Calculated properties

formula; symmetry; theory; result
Cu₁₈MgSc₁₇O₃₆; P3̄m1; r²SCANh; "conventional cell volume 907.2 Å³; number of formula units Z 1"
SrIr₆Si₄; P6̄m2; DFT-r2SCAN; conventional cell volume (11 atoms) 164.2 Å³
La₂NiZnB; P4/mmm; DFT (LDA); conventional cell volume (Z = 1) 105.9 Å³
delafossite AgScO2; R-3m; SevenNet-0 (machine-learned potential); "conventional cell volume (hexagonal axes, 12 atoms) 170.7 Å³; volume per atom 14.23 Å³"
Y₂Ni₅Ge₃; Cmc2₁; DFT-r2SCAN; "conventional cell volume 611.2 Å³; number of formula units Z 4"
MoNi₂Au; P4/mmm; DFT-r2SCAN; "conventional cell volume (Z = 1) 53.80 Å³; volume per atom 13.45 Å³"
rhombohedral SbI3; R-3; r²SCAN+rVV10; "conventional cell volume (hexagonal axes) 987.8 Å³; number of formula units Z 6"
Ba₄Se₃S; Pmmm; r²SCAN+rVV10; "conventional cell volume 281.8 Å³; number of formula units Z 1"